Computed values

We ran r2SCAN on Ti₅In₂Sn (I4/mmm) and found that its magnetic moment per atom is 0.00 Bohr magnetons per atom.

When AgMgF3 (Pnma) is calculated with r2SCAN, the calculated density is 5.28 g/cc.

We ran r2SCAN on BaPdSn₂ (Cmcm) and found that its tin 5p occupation number per atom is 3.0 and its occupied Sn 5p band center relative to the Fermi level is -2.28 eV.

We ran r2SCAN on Ti₂WZn (P4/mmm) and found that its E_f is -0.08 eV atom⁻¹.

When F-43m InSb(111)A on P-3m1 TiS2(0001) is calculated with r²SCAN+rVV10, the work of separation per unit area is 0.545 J/m^2, the d_min (film–substrate) is 2.75 Å and the dipole-induced potential shift at the interface is -1.76 eV.

We ran r²SCAN with HSE06 band edges on a germanium self-interstitial in chalcopyrite MgGeAs₂ (remark: further charges may be stable) and found that its ZPL (e⁻ capture at q = +2) is 0.76 eV, its Franck–Condon shift for electron capture at charge +2 is 0.33 eV, its mean phonon energy of the q → q − 1 electron-capture transition with q = +2 is 12 meV, its lower-bound Huang-Rhys factor for capture of an electron by the defect with charge +2 is 27.3, its classical nonradiative multiphonon (NMP) barrier for electron capture in charge state +2 is 0.14 eV and its vertical emission energy for radiative electron capture by the +2 state is 0.43 eV.

We ran r²SCAN and HSE06 on Gd3CdAlS7 (P63) (remark: signs depend on the cell's orientation) and found that its piezoelectric charge constant (d14) is 1.8 pC/N, its piezoelectric charge constant (d15) is 1.3 pC/N, its piezoelectric charge constant (d31) is 2.8 pC/N and its piezoelectric charge constant (d33) is -13.6 pC/N.

We ran r2SCAN on BaBiCuF₇ (Pc) and found that its atomic volume is 14.8 Å^3/atom.

We ran r2SCAN on SrSc₂O₄ (Fd3̄m) and found that its mean Bader charge on strontium atoms is 1.57 e, its mean Bader charge on scandium atoms is 2.09 e and its mean Bader charge on oxygen atoms is -1.44 e.

When C₅H₃I₂N (Fmm2) (at 2 GPa) is calculated with HSE06+BSE, the binding energy of the lowest zero-momentum exciton is 0.921 eV, the energy of the lowest optically active exciton is 3.337 eV and the refractive index at 589 nm including excitonic effects is 2.266.

When Zr₉VO₂₀ (P1) is calculated with r²SCAN+U and HSE06 (remark: signs depend on the cell's orientation), the e31 is 0.32 C m⁻², the e32 is -0.12 C m⁻², the e33 is 0.34 C m⁻², the e34 is 0.07 C m⁻², the e35 is -0.10 C m⁻² and the e36 is -0.06 C m⁻².

When Mn3RhAl4 (P2/m) is calculated with r2SCAN, the DOS at E_F is 0.49 per eV per atom.